Simulation summary

- DyPr4Fe25 (Cmmm): GGA-PBE volume of the conventional unit cell (60 atoms) 894.6 Å³
- monoclinic WV$_2$S$_2$Se$_4$ (Cm, monoclinic): rev-vdW-DF2 unit cell volume 341.4 Å³, number of atoms in the cell 18